Computed values

inverse spinel Mg2TiO4 [Imma, orthorhombic] by rigid-ion Morse (force field) → relative total energy (Fd-3m phase taken as zero) 48.59 meV atom⁻¹